Computed values

a learned potential, harmonic, on a structure that the potential relaxed and DFT didn't run on intermetallic LaAg2Cd9 (I4_1/amd), element: La finished: lowest zone-center optical phonon frequency (MLIP, imaginary shown as negative) = 28 cm^-1, ML-potential frequency of the top Gamma-point phonon excluding the LO shift = 172 cm^-1, phonon ω_min over cell-doubling q (ML potential, < 0 if imaginary) = 23 cm^-1, MLIP minimum phonon frequency ω_min (negative if imaginary, otherwise 0) = 0 cm^-1, maximum phonon frequency (machine-learning potential) = 174 cm^-1, average vibrational frequency calculated with a machine-learned force field = 98 cm^-1
PET-OMat, harmonic, on a structure that the potential relaxed and DFT didn't run on WFeBi2 (P-3m1) finished: lowest zone-center optical phonon frequency (MLIP, imaginary shown as negative) = -6 cm^-1, ML-potential frequency of the top Gamma-point phonon excluding the LO shift = 293 cm^-1, phonon ω_min over cell-doubling q (ML potential, < 0 if imaginary) = -5 cm^-1, MLIP minimum phonon frequency ω_min (negative if imaginary, otherwise 0) = -6 cm^-1, maximum phonon frequency (machine-learning potential) = 293 cm^-1
a learned potential, harmonic, on a structure that the potential relaxed and DFT didn't run on KSrHfWO6 (F-43m) finished: lowest zone-center optical phonon frequency (MLIP, imaginary shown as negative) = 48 cm^-1, ML-potential frequency of the top Gamma-point phonon excluding the LO shift = 881 cm^-1, phonon ω_min over cell-doubling q (ML potential, < 0 if imaginary) = 68 cm^-1, MLIP minimum phonon frequency ω_min (negative if imaginary, otherwise 0) = 0 cm^-1, maximum phonon frequency (machine-learning potential) = 881 cm^-1, average vibrational frequency calculated with a machine-learned force field = 312 cm^-1